DFT results

At the r2SCAN+rVV10 level, Ca4 Se5 Sr1 in C2/m shows a bulk modulus divided by modulus of rigidity of 1.47, a longitudinal wave speed cL of 4.99 km/s, a transverse wave speed cT of 2.98 km/s, an average acoustic velocity of 3.30 km/s, a Debye temperature of 329 K and a minimum lattice thermal conductivity κ_min of 0.68 W/(m·K).
At the r2SCAN+rVV10 level, La4 O1 Sb2 in I4/mmm (remark: metallic, and in good metals electrons carry most of the heat) shows a bulk modulus divided by modulus of rigidity of 2.18, a longitudinal wave speed cL of 4.11 km/s, a transverse wave speed cT of 2.19 km/s, an average acoustic velocity of 2.45 km/s, a Debye temperature of 238 K and a minimum lattice thermal conductivity κ_min of 0.50 W/(m·K).
At the r²SCAN level, As2 Er2 Ni1 in P63/mmc (remark: metallic, and in good metals electrons carry most of the heat) shows a bulk modulus divided by modulus of rigidity of 1.91, a longitudinal wave speed cL of 4.46 km/s, a transverse wave speed cT of 2.48 km/s, an average acoustic velocity of 2.76 km/s, a Debye temperature of 303 K and a minimum lattice thermal conductivity κ_min of 0.71 W/(m·K).
At the r²SCAN level, Mo1 Nb2 Ta1 in I4/mmm (remark: metallic, and in good metals electrons carry most of the heat) shows a bulk modulus divided by modulus of rigidity of 4.42, a longitudinal wave speed cL of 4.86 km/s, a transverse wave speed cT of 2.02 km/s, an average acoustic velocity of 2.29 km/s, a Debye temperature of 263 K and a minimum lattice thermal conductivity κ_min of 0.74 W/(m·K).
At the r²SCAN level, Ba6 Ga3 O1 in P21 (remark: metallic, and in good metals electrons carry most of the heat) shows a bulk modulus divided by modulus of rigidity of 2.25, a longitudinal wave speed cL of 2.42 km/s, a transverse wave speed cT of 1.28 km/s, an average acoustic velocity of 1.43 km/s, a Debye temperature of 126 K and a minimum lattice thermal conductivity κ_min of 0.24 W/(m·K).
According to r²SCAN, Ho6 Mn23 in Fm-3m (remark: metallic, and in good metals electrons carry most of the heat) has a bulk modulus divided by modulus of rigidity of 1.13, a longitudinal wave speed cL of 4.54 km/s, a transverse wave speed cT of 2.89 km/s, an average acoustic velocity of 3.18 km/s, a Debye temperature of 364 K and a minimum lattice thermal conductivity κ_min of 0.85 W/(m·K).
At the r²SCAN level, Ir1 Sn3 Y3 in C2/m (remark: metallic, and in good metals electrons carry most of the heat) shows a bulk modulus divided by modulus of rigidity of 2.07, a longitudinal wave speed cL of 4.25 km/s, a transverse wave speed cT of 2.30 km/s, an average acoustic velocity of 2.57 km/s, a Debye temperature of 261 K and a minimum lattice thermal conductivity κ_min of 0.58 W/(m·K).
At the r²SCAN level, BaCa2LaAu4 in R-3m (remark: metallic, and in good metals electrons carry most of the heat) shows a bulk modulus divided by modulus of rigidity of 2.46, a longitudinal wave speed cL of 2.70 km/s, a transverse wave speed cT of 1.39 km/s, an average acoustic velocity of 1.56 km/s, a Debye temperature of 154 K and a minimum lattice thermal conductivity κ_min of 0.34 W/(m·K).